DFT results

NiCu5In2 in P4/mmm by r²SCAN → Ni 3d projected DOS at the Fermi level (states/eV per Ni atom) 0.68, Cu 3d projected DOS at the Fermi level (states/eV per Cu atom) 0.088, In 5s projected DOS at the Fermi level (states/eV per In atom) 0.097, In 5p projected DOS at the Fermi level (states/eV per In atom) 0.42
GdAcO3 in Pnma by r²SCAN → theoretical minimum direct band gap 4.70 eV, theoretical Eg (with SOC) 4.62 eV
Sn3Li4S8 in R-3m by r²SCAN → distance between the nearest lithium and sulfur atoms 2.40 angstrom, distance between the nearest tin and sulfur atoms 2.55 angstrom, NN Li–Li separation 2.58 angstrom
Cu2ScLaO2Te2 in P4mm, using the LuScCu2O2Te2 cell parameters by r²SCAN (remark: without LO-TO splitting) → highest-frequency Γ mode without LO–TO splitting 496 cm⁻¹
TiBa4N4 in P-1, point defect V_N, 2i site at (0.08, 0.64, 0.14) by HSE (remark: further charges may be stable) → (+2/+1) defect level above the top of the valence band 0.61 eV, (+2/+1) defect level below the bottom of the conduction band 1.06 eV, (+1/0) defect level above the top of the valence band 1.66 eV, (+1/0) defect level below the bottom of the conduction band 0.01 eV
ScLiO2 in I4_1/amd, point defect N_O by r²SCAN with HSE06 band edges → (0/-1) defect level above the top of the valence band 2.16 eV, (0/-1) defect level below the bottom of the conduction band 3.60 eV
Rh6SrSiSb3 in P-6m2 by r²SCAN → Sr 4d projected DOS at the Fermi level (states/eV per Sr atom) 0.16, Rh 4d projected DOS at the Fermi level (states/eV per Rh atom) 0.45, Si 3p projected DOS at the Fermi level (states/eV per Si atom) 0.14, Sb 5s projected DOS at the Fermi level (states/eV per Sb atom) 0.026, Sb 5p projected DOS at the Fermi level (states/eV per Sb atom) 0.23
VTiSe3 in R-3 by r²SCAN → modulus of rigidity (G) 46.8 GPa, Young modulus 116 GPa, Poisson's coefficient ν 0.24, mass per unit volume 5.40 g/cc, bulk modulus (K) 72.8 GPa, universal anisotropy index A^U 0.51
SnYSe in I4/mmm by r²SCAN+rVV10 → λ_dip (reflectance) 560 nm, dip reflectance 33 %
hcp Re by r²SCAN → Re 5d projected DOS at the Fermi level (states/eV per Re atom) 0.62
CuBa2F6 (001) in Cmce, terminated by half a layer of F over F by r²SCAN → local magnetic moment of the topmost Cu atoms 0.75 Bohr magnetons
CrSmS3 in Pnma, 600 K by r²SCAN → median phonon group velocity (heat-carrying modes, κ_max direction) 2.0 km s⁻¹, median relaxation time of heat-carrying phonons along the highest-κ direction 2.9 ps
Pd5Si in C2/m by r²SCAN → CIE L* 83, CIE a* 0.00, color parameter b* 5, chroma in the CIE L*a*b* colour space 5
SmCr2Si2 in I4/mmm, double counting: fixed, bands: r2scan, kelvin: 600 by r²SCAN+DMFT at 600 K with a fixed double counting (remark: 4f levels left out) → magnetic-ion contribution to the states at the poorer edge of the DMFT gap (0 if there is no gap or a wide band sets it) 0.00 %
GaZn2AlNi3 in C2/m by r²SCAN → electronic density of states near the Fermi level (within about 0.2 eV) 0.494 states/eV per atom
alpha-SnO in P4/nmm, In on Sn's site next to N on O's site by HSE → magnetic moment (q = 0) 0 Bohr magnetons, magnetic moment (q = -1) 1 Bohr magnetons, magnetic moment (q = -2) 0 Bohr magnetons